DFT results

r2SCAN+rVV10 shifted to the HSE06 gap gives C14H17NO3 (P-1) a refractive index at long wavelengths of 1.79, an electronic permittivity of 3.19, a refractive index at 589 nm of 1.87, a birefringence at long wavelengths of 0.463, a birefringence at 589 nm of 0.605 and a Abbe number of 10.